First-principles data

When gamma′-TiCo3 is calculated with r²SCAN, the conventional cell volume is 46.16 Å³ and the number of formula units Z is 1.

When KFeF4 (potassium tetrafluoroferrate(III)) (Cmcm) is calculated with PBE+U, the conventional cell volume (Z = 4) is 384.7 Å³.

We ran rev-vdW-DF2 on BAs (boron arsenide) (P-6m2) and found that its conventional cell volume (4 atoms) is 72.93 Å³ and its volume per atom is 18.23 Å³.

We ran r²SCAN on SrRhGa (P4/nmm) and found that its conventional cell volume is 143.5 Å³ and its number of atoms in the cell is 6.

We ran r²SCAN on Sr3C (Cmme) and found that its conventional cell volume is 592.3 Å³, its number of atoms in the cell is 16 and its volume per atom is 37.02 Å³.

When LuNiCuAs (I4_1/amd) is calculated with PBE, the conventional cell volume (32 atoms) is 511.7 Å³.

When cubic BaZrO3 (Pm-3m) is calculated with PBEsol, the conventional cell volume is 73.16 Å³ and the number of atoms in the cell is 5.

We ran r²SCAN on NiSiP4 (P2/m) and found that its conventional cell volume (Z = 1) is 90.12 Å³.